PBEsol+DMFT predicts that Al₄Pt₃Ni₃Co₂ in Pm (pressure: 5 GPa) has an electronic heat capacity coefficient γ of 38.60 mJ/(mol K²). PBEsol+DMFT gives cubic trivanadium silicide (V3Si) an electronic heat capacity coefficient γ of 24.536 mJ/(mol K²). Measurements on it find a Sommerfeld coefficient of 52.8 mJ/(mol K²) (A15). PBEsol+DMFT predicts that WMoPt4 in P4/mmm (+2.4% uniaxial strain along [001], other dimensions held) has an electronic heat capacity coefficient γ of 9.150 mJ/(mol K²). PBEsol+DMFT gives SrNiAgZn in R3m an electronic heat capacity coefficient γ of 5.180 mJ/(mol K²). PBEsol+DMFT predicts that NbTa₂Se₃ in R32 has an electronic heat capacity coefficient γ of 11.616 mJ/(mol K²). PBEsol+DMFT predicts that Heusler SnCuNi₂ (uniaxially strained by +2% along [110]) has an electronic heat capacity coefficient γ of 6.000 mJ/(mol K²). PBEsol+DMFT predicts that Au₄Ti in I4/m has an electronic heat capacity coefficient γ of 8.245 mJ/(mol K²). PBEsol+DMFT predicts that Zn₂RhY₃ in P4/mmm has an electronic heat capacity coefficient γ of 9.354 mJ/(mol K²). PBEsol+DMFT gives BaCo2Ge in P63/mmc (at 3 GPa) an electronic heat capacity coefficient γ of 17.848 mJ/(mol K²). PBEsol+DMFT gives the PdCo₆(11-20) surface in R-3m (3.8 Å thick) an electronic heat capacity coefficient γ of 206.15 mJ/(mol K²). PBEsol+DMFT gives Co₃ZrV₂ in P4/mmm an electronic heat capacity coefficient γ of 40.302 mJ/(mol K²). PBEsol+DMFT predicts that Zn₅Pd₄Rh in P4/mmm (+3% uniaxial deformation along [001], cell otherwise fixed) has an electronic heat capacity coefficient γ of 8.09 mJ/(mol K²). PBEsol+DMFT gives Co₃Nb in Fmmm an electronic heat capacity coefficient γ of 32.704 mJ/(mol K²). PBEsol+DMFT predicts that BiInAgCo in Pmn2₁ has an electronic heat capacity coefficient γ of 7.672 mJ/(mol K²). PBEsol+DMFT gives TaWCo6 in Pmm2 an electronic heat capacity coefficient γ of 46.440 mJ/(mol K²). PBEsol+DMFT gives NiCuTi₆ in P4/mmm an electronic heat capacity coefficient γ of 23.960 mJ/(mol K²).